DFT results

AlAuSc (#189)
functional: r²SCAN
V/N: 18.4 Å3/atom

Zn$_3$Ag$_6$Sr$_2$ (#167)
functional: r²SCAN
ΔH$_f$: -0.23 eV/atom

Ni$_3$GeTe$_2$, sheet, bilayer, 0° twist, Te atop Te
functional: rVV10
density of states within about 0.2 eV of the Fermi energy: 0.638 states/eV per atom
binding energy per unit area between the two layers: 0.394 J m⁻²

LaTaO4 (Cmc21), Eu on La's site, in the growth that favours it most
functional: r2SCAN with HSE06 band edges
remark: The perfect crystal gains by a distortion that a defect or a carrier set off in another calculation, so it is probably unstable at 0 K, and these numbers are for the undistorted form
E$_f$(q = 0, E$_F$ = E$_{VBM}$): -0.05 eV
E$_f$(q = -1, E$_F$ = E$_{VBM}$): 3.42 eV
E$_f$(q = -2, E$_F$ = E$_{VBM}$): 8.46 eV

CsKTiS3 (C2/c)
functional: r2SCAN+rVV10
shortest Ti–S distance: 2.23 Å
shortest K–S distance: 3.03 Å
shortest Cs–S distance: 3.44 Å

CrAmTeO6 (P-31c)
functional: r2SCAN+U
net magnetization: 0.00 Bohr magnetons per atom

Ga$_2$Mg$_5$(001) (#15), slab thickness = 4.5 Å
functional: HSE
calculated energy band gap: 0.00 eV

Cu$_3$Ag$_5$ (#107)
functional: GGA-PBEsol
C$_{33}$: 147.4 GPa
C$_{44}$: 62.00 GPa
polycrystalline Poisson's ratio ν (Hill average): 0.371
longitudinal wave speed c$_L$ in a polycrystal: 4.207 km s⁻¹
speed of sound (shear waves, polycrystal): 1.903 km s⁻¹
Debye characteristic temperature from elastic data: 260.7 K